Simulation summary

Crystal; Symmetry; Theory; Remark; Bulk modulus divided by modulus of rigidity; v_l [km s⁻¹]; Shear sound velocity [km s⁻¹]; Mean acoustic wave velocity [km s⁻¹]; Debye temp. [K]; κ_L,min [W/mK]
Ca₃BN₂I₃; R32, No. 155; r²SCAN+rVV10; -; 1.80; 3.52; 1.99; 2.21; 219; 0.46
Ni₃Ti₃N; Fd3̄m, No. 227; r2SCAN; metallic, and in good metals electrons carry most of the heat; 1.95; 7.34; 4.05; 4.51; 591; 1.7
Ca₄SbAsO; I4mm, No. 107; r2SCAN; -; 1.38; 5.40; 3.27; 3.62; 372; 0.79
AlBiO₃; P2₁/c, No. 14; r2SCAN; -; 1.76; 3.66; 2.08; 2.32; 287; 0.75
AgCu2SbS4; I-42m; r2SCAN; -; 3.17; 4.51; 2.13; 2.39; 259; 0.64
Y₈Si₅As; I4̄, No. 82; r2SCAN; metallic, and in good metals electrons carry most of the heat; 1.66; 5.41; 3.13; 3.47; 358; 0.78
orthorhombic lithium magnesium nitride; -; r2SCAN; -; 1.20; 9.50; 5.97; 6.57; 899; 2.5
AlTaZr₂B₈; P6/mmm, No. 191; r2SCAN; metallic, and in good metals electrons carry most of the heat; 1.38; 8.25; 5.01; 5.54; 778; 2.3
YMg2Sn; P4/mmm; r2SCAN; metallic, and in good metals electrons carry most of the heat; 1.27; 5.08; 3.15; 3.47; 359; 0.76
HfTiC2; P4/mmm; r2SCAN; metallic, and in good metals electrons carry most of the heat; 1.30; 7.41; 4.57; 5.04; 667; 1.8
Sn₂Pd₂Sc; Pmmn, No. 59; r2SCAN; metallic, and in good metals electrons carry most of the heat; 3.31; 4.30; 2.00; 2.25; 246; 0.62
Fe2ZrGa; Pmma; r2SCAN; metallic, and in good metals electrons carry most of the heat; 2.14; 5.28; 2.84; 3.17; 380; 0.99